- MoB4 (space group P63/mmc): HISS+SOC unit cell volume (10 atoms) 80.30 Å³
- Cs2InCrI6 (space group Fm-3m): r2SCAN (remark: not the ground state) unit cell volume 1728 Å³, number of atoms in the cell 40, volume per atom 43.21 Å³
- H6S2IBr (space group R3m, rhombohedral): r²SCAN+D3(BJ) (remark: doubtful: it relaxed to a cell whose proportions differ from the given one's by over 8%) unit cell volume (hexagonal axes, 30 atoms) 498.1 Å³, volume per atom 16.60 Å³
- FeSb2 (space group Pnnm): r2SCAN unit cell volume (6 atoms) 118.7 Å³
- InSc4N5 (space group R3m, rhombohedral): PBE unit cell volume (hexagonal axes, 30 atoms) 447.8 Å³, volume per atom 14.93 Å³
- Ta3Ru4Cu (space group Pmmm, orthorhombic): r2SCAN unit cell volume (Z = 1) 120.6 Å³
- V2OI2 (space group I4/mmm, tetragonal): r²SCAN+rVV10 unit cell volume (10 atoms) 233.3 Å³
- ScCoGa5 (space group P4/mmm, tetragonal): r2SCAN unit cell volume 110.3 Å³, number of formula units Z 1, volume per atom 15.76 Å³